DFT results

* Cd2YAsO6 in R3: DFT-PBEsol bulk modulus 158 GPa
* In2Ga2STe3 in P3m1, +1.5% biaxial strain in the (0001) plane: r2SCAN+D3(BJ) strain along the (0001) plane normal -0.985 %